{"compound": "monoclinic Sc2GeTe4", "space_group": "C2/m, monoclinic", "system": "temperature: 300, mass of: Ge, mass: 40.1", "method": "Boltzmann equation in r²SCAN+rVV10, with Ge's mass set to 40.1", "orientation-averaged phonon thermal conductivity at 300 K from the Boltzmann transport equation using r²SCAN and a modified mass for one element [W/mK]": 1.66, "r2SCAN Boltzmann-transport lattice thermal conductivity κl along the best-conducting direction at 300 K after mass substitution on one element [W/mK]": 2.25, "r2SCAN BTE phonon thermal conductivity κph in the direction of poorest heat conduction at 300 K, with one element assigned a different mass [W/mK]": 1.25, "κL,max/κL,min at 300 K (r²SCAN, BTE, mass of one element modified)": 1.80, "r2SCAN BTE isotope-pure κph at T = 300 K, averaged over directions, with one element assigned a different mass [W/mK]": 1.67, "mean fractional linewidth ⟨Γ/ω⟩ at T = 300 K from the phonon BTE (r2SCAN, one element assigned a different mass) [%]": 4.27}
{"compound": "orthorhombic Cu2ZnGeS4", "system": "temperature: 300, mass of: Ge, mass: 28.0", "method": "Boltzmann equation in r²SCAN, with Ge's mass set to 28", "orientation-averaged phonon thermal conductivity at 300 K from the Boltzmann transport equation using r²SCAN and a modified mass for one element [W/mK]": 8.11, "r2SCAN Boltzmann-transport lattice thermal conductivity κl along the best-conducting direction at 300 K after mass substitution on one element [W/mK]": 8.87, "r2SCAN BTE phonon thermal conductivity κph in the direction of poorest heat conduction at 300 K, with one element assigned a different mass [W/mK]": 7.21, "κL,max/κL,min at 300 K (r²SCAN, BTE, mass of one element modified)": 1.23, "r2SCAN BTE isotope-pure κph at T = 300 K, averaged over directions, with one element assigned a different mass [W/mK]": 8.19, "mean fractional linewidth ⟨Γ/ω⟩ at T = 300 K from the phonon BTE (r2SCAN, one element assigned a different mass) [%]": 2.59}
{"compound": "chalcopyrite CuInTe2", "system": "temperature: 300, mass of: In, mass: 27.0", "method": "Boltzmann equation in r²SCAN+rVV10, with In's mass set to 27", "orientation-averaged phonon thermal conductivity at 300 K from the Boltzmann transport equation using r²SCAN and a modified mass for one element [W/mK]": 8.99, "r2SCAN Boltzmann-transport lattice thermal conductivity κl along the best-conducting direction at 300 K after mass substitution on one element [W/mK]": 9.15, "r2SCAN BTE phonon thermal conductivity κph in the direction of poorest heat conduction at 300 K, with one element assigned a different mass [W/mK]": 8.67, "κL,max/κL,min at 300 K (r²SCAN, BTE, mass of one element modified)": 1.06, "r2SCAN BTE isotope-pure κph at T = 300 K, averaged over directions, with one element assigned a different mass [W/mK]": 9.17, "mean fractional linewidth ⟨Γ/ω⟩ at T = 300 K from the phonon BTE (r2SCAN, one element assigned a different mass) [%]": 1.22}
{"compound": "defect chalcopyrite CdGa2Te4", "space_group": "I-4", "system": "temperature: 300, grain: 20, mass of: Cd, mass: 65.4", "method": "Boltzmann equation in r²SCAN, with Cd's mass set to 65.4", "orientation-averaged phonon thermal conductivity at 300 K from the Boltzmann transport equation using r²SCAN and a modified mass for one element [W/mK]": 4.11, "r2SCAN Boltzmann-transport lattice thermal conductivity κl along the best-conducting direction at 300 K after mass substitution on one element [W/mK]": 4.81, "r2SCAN BTE phonon thermal conductivity κph in the direction of poorest heat conduction at 300 K, with one element assigned a different mass [W/mK]": 3.77, "κL,max/κL,min at 300 K (r²SCAN, BTE, mass of one element modified)": 1.28, "r2SCAN BTE isotope-pure κph at T = 300 K, averaged over directions, with one element assigned a different mass [W/mK]": 4.18, "mean fractional linewidth ⟨Γ/ω⟩ at T = 300 K from the phonon BTE (r2SCAN, one element assigned a different mass) [%]": 1.04}
{"compound": "trigonal Au2GaAlO4 (gold gallium aluminum oxide)", "space_group": "P-3m1, trigonal", "system": "temperature: 300, mass of: Au, mass: 107.9", "method": "Boltzmann equation in r²SCAN, with Au's mass set to 107.9", "orientation-averaged phonon thermal conductivity at 300 K from the Boltzmann transport equation using r²SCAN and a modified mass for one element [W/mK]": 26.45, "r2SCAN Boltzmann-transport lattice thermal conductivity κl along the best-conducting direction at 300 K after mass substitution on one element [W/mK]": 26.46, "r2SCAN BTE phonon thermal conductivity κph in the direction of poorest heat conduction at 300 K, with one element assigned a different mass [W/mK]": 26.44, "κL,max/κL,min at 300 K (r²SCAN, BTE, mass of one element modified)": 1.00, "r2SCAN BTE isotope-pure κph at T = 300 K, averaged over directions, with one element assigned a different mass [W/mK]": 26.59, "mean fractional linewidth ⟨Γ/ω⟩ at T = 300 K from the phonon BTE (r2SCAN, one element assigned a different mass) [%]": 1.10}
{"compound": "trigonal InGeSe3", "space_group": "P-31m, trigonal", "system": "temperature: 300, mass of: Se, mass: 127.6", "method": "Boltzmann equation in r²SCAN+rVV10, with Se's mass set to 127.6", "orientation-averaged phonon thermal conductivity at 300 K from the Boltzmann transport equation using r²SCAN and a modified mass for one element [W/mK]": 3.25, "r2SCAN Boltzmann-transport lattice thermal conductivity κl along the best-conducting direction at 300 K after mass substitution on one element [W/mK]": 4.33, "r2SCAN BTE phonon thermal conductivity κph in the direction of poorest heat conduction at 300 K, with one element assigned a different mass [W/mK]": 1.11, "κL,max/κL,min at 300 K (r²SCAN, BTE, mass of one element modified)": 3.89, "r2SCAN BTE isotope-pure κph at T = 300 K, averaged over directions, with one element assigned a different mass [W/mK]": 3.31, "mean fractional linewidth ⟨Γ/ω⟩ at T = 300 K from the phonon BTE (r2SCAN, one element assigned a different mass) [%]": 1.82}
{"compound": "orthorhombic NiOsO4 (nickel osmium oxide)", "space_group": "Cmmm, orthorhombic", "system": "temperature: 300, mass of: Os, mass: 58.7", "method": "Boltzmann equation in r²SCAN, with Os's mass set to 58.7", "remark": "without scattering by electrons or spins", "orientation-averaged phonon thermal conductivity at 300 K from the Boltzmann transport equation using r²SCAN and a modified mass for one element [W/mK]": 25.84, "r2SCAN Boltzmann-transport lattice thermal conductivity κl along the best-conducting direction at 300 K after mass substitution on one element [W/mK]": 35.90, "r2SCAN BTE phonon thermal conductivity κph in the direction of poorest heat conduction at 300 K, with one element assigned a different mass [W/mK]": 19.24, "κL,max/κL,min at 300 K (r²SCAN, BTE, mass of one element modified)": 1.87, "r2SCAN BTE isotope-pure κph at T = 300 K, averaged over directions, with one element assigned a different mass [W/mK]": 26.31, "BTE-calculated LTC along the a axis at 300 K using r2SCAN with one element assigned a different mass [W/mK]": 22.37}
{"compound": "tetragonal AgCuAl2Te4 (silver copper aluminum telluride)", "space_group": "I-42m, tetragonal", "system": "temperature: 300, mass of: Te, mass: 79.0", "method": "Boltzmann equation in r²SCAN, with Te's mass set to 79", "orientation-averaged phonon thermal conductivity at 300 K from the Boltzmann transport equation using r²SCAN and a modified mass for one element [W/mK]": 3.65, "r2SCAN Boltzmann-transport lattice thermal conductivity κl along the best-conducting direction at 300 K after mass substitution on one element [W/mK]": 4.05, "r2SCAN BTE phonon thermal conductivity κph in the direction of poorest heat conduction at 300 K, with one element assigned a different mass [W/mK]": 2.87, "κL,max/κL,min at 300 K (r²SCAN, BTE, mass of one element modified)": 1.41, "r2SCAN BTE isotope-pure κph at T = 300 K, averaged over directions, with one element assigned a different mass [W/mK]": 3.68, "mean fractional linewidth ⟨Γ/ω⟩ at T = 300 K from the phonon BTE (r2SCAN, one element assigned a different mass) [%]": 1.80}